| Crystal | Symmetry | System | Functional | Result |
|---|---|---|---|---|
| HfCoIn5 | P4/mmm | neutral Co-on-In antisite (12-fold site), 28-atom cell | DFT-PBEsol | density of states N(E) averaged over approximately E$_F$ ± 0.4 eV 0.469 states/eV per atom; degree of spin polarisation around E$_F$ -4.17 %; total spin magnetic moment of the cell 0.286 Bohr magnetons; maximum spin magnetic moment on a single atom 0.473 Bohr magnetons |
| Ag$_3$La | Pmmn | - | DFT (r2SCAN) | average atomic basin volume of lanthanum from Bader analysis 22.9 Å^3; average atomic basin volume of silver from Bader analysis 22.8 Å^3 |